When Al2SeTe (C2) is calculated with HSE06, the atomic volume is 22 A^3/atom.
When Zr6CuAl (I4/mmm) is calculated with r2SCAN, the atomic volume is 21 A^3/atom.
We ran PBEsol on GeSn (Imm2) and found that its atomic volume is 29 A^3/atom.
We ran r2SCAN+rVV10 on BeCd3Se4 (I-42m) and found that its atomic volume is 25 A^3/atom.